First-principles data

Calculations on AlMoSiO5 (Pmc21, No. 26) with r²SCAN yield a cell volume of 376.6 Å³ and a number of atoms in the cell of 32. With PBEsol, we obtain for ordered CaTe0.5Se0.5 (P4/mmm, No. 123) a unit cell volume (4 atoms) of 104.8 Å³.